Computed values

Fm-3m ThO2(110) on P31c Si3N4(10-10) was studied in r2SCAN+rVV10 with HSE06 band edges, where its E_v(ThO₂) - E_v(Si₃N₄) equals -2.08 eV and its E_c(ThO₂) - E_c(Si₃N₄) equals -2.20 eV.
Within r2SCAN+rVV10 with HSE06 band edges, the BeSe (100) (F4̄3m)/BiVO₄ (010) (C2/c) heterointerface is found to have an E_v(BeSe) - E_v(BiVO₄) of 2.52 eV and an E_c(BeSe) - E_c(BiVO₄) of 2.72 eV.
Within r2SCAN+rVV10 with HSE06 band edges, the KErTe₂ (101̄4) (R3̄m)/Y₂SiO₅ (201̄) (C2/c) heterointerface (remark: 4f levels left out) is found to have an E_v(KErTe₂) - E_v(Y₂SiO₅) of 3.25 eV and an E_c(KErTe₂) - E_c(Y₂SiO₅) of -1.66 eV.
R-3m Bi2Se3(0001) on F-43m AlAs(111)A was studied in r2SCAN+rVV10 with HSE06 band edges, where its E_v(Bi₂Se₃) - E_v(AlAs) equals 0.405 eV and its E_c(Bi₂Se₃) - E_c(AlAs) equals -1.35 eV.
I-42d CuAlSe2(110) on P-4m2 AlGaAs2(112) [zincblende (110)], fit 3 was studied in r2SCAN+rVV10 with HSE06 band edges (remark: not checked against measurements), where its E_v(CuAlSe₂) - E_v(AlGaAs₂) equals -0.47 eV and its E_c(CuAlSe₂) - E_c(AlGaAs₂) equals 0.09 eV.
I-4 ZnGa2Te4(100) on P213 ZrOS(100) was studied in r2SCAN+rVV10 with HSE06 band edges, where its E_v(ZnGa₂Te₄) - E_v(ZrOS) equals 1.89 eV and its E_c(ZnGa₂Te₄) - E_c(ZrOS) equals -0.05 eV.
I-42m Cu2HgGeS4(110) on Fm-3m MgO(100) was studied in r2SCAN+rVV10 with HSE06 band edges, where its E_v(Cu₂HgGeS₄) - E_v(MgO) equals 1.09 eV and its E_c(Cu₂HgGeS₄) - E_c(MgO) equals -4.52 eV.
Within r2SCAN+rVV10 with HSE06 band edges, the Bi₂O₂S (110) (Pnnm)/GaSe (0001) (P6₃/mmc) heterointerface is found to have an E_v(Bi₂O₂S) - E_v(GaSe) of 0.265 eV and an E_c(Bi₂O₂S) - E_c(GaSe) of -0.192 eV.
the TaRuSb (110) (F4̄3m)/Rb₂P₃ (111) (Fmmm) heterointerface was studied in r2SCAN+rVV10 with HSE06 band edges, where its E_v(TaRuSb) - E_v(Rb₂P₃) equals 0.71 eV and its E_c(TaRuSb) - E_c(Rb₂P₃) equals 0.60 eV.
C2/c ZnSiO3(100) on Cmc21 Ge2ON2(010) was studied in r2SCAN+rVV10 with HSE06 band edges, where its E_v(ZnSiO₃) - E_v(Ge₂ON₂) equals -0.236 eV and its E_c(ZnSiO₃) - E_c(Ge₂ON₂) equals 0.856 eV.
the Ba₄Sb₂O (001) (I4/mmm)/CaO₂ (001) (I4/mmm) heterointerface was studied in r2SCAN+rVV10 with HSE06 band edges, where its E_v(Ba₄Sb₂O) - E_v(CaO₂) equals 3.41 eV.
P63/m PrBr3(10-10) on R-3m Th3N4(0001) was studied in r2SCAN+rVV10 with HSE06 band edges (remark: 4f levels left out), where its E_v(PrBr₃) - E_v(Th₃N₄) equals -3.01 eV and its E_c(PrBr₃) - E_c(Th₃N₄) equals -0.93 eV.
Fm-3m ZrO2(110) on Pna21 MgGeN2(010) was studied in r2SCAN+rVV10 with HSE06 band edges, where its E_v(ZrO₂) - E_v(MgGeN₂) equals -1.63 eV and its E_c(ZrO₂) - E_c(MgGeN₂) equals -0.80 eV.
the SrCN₂ (011̄2) (R3̄m)/AlAs (110) (F4̄3m) heterointerface was studied in r2SCAN+rVV10 with HSE06 band edges, where its E_v(SrCN₂) - E_v(AlAs) equals -2.45 eV and its E_c(SrCN₂) - E_c(AlAs) equals -0.03 eV.
Within r2SCAN+rVV10 with HSE06 band edges, F-43m BAs(110) on R-3c TeO3(01-12) is found to have an E_v(BAs) - E_v(TeO₃) of 2.60 eV and an E_c(BAs) - E_c(TeO₃) of 1.20 eV.
Within r2SCAN+rVV10 with HSE06 band edges, the ScTaO₄ (111̄) (P2/c)/BiO₂ (111̄) (C2/c) heterointerface is found to have an E_v(ScTaO₄) - E_v(BiO₂) of -0.62 eV and an E_c(ScTaO₄) - E_c(BiO₂) of 2.86 eV.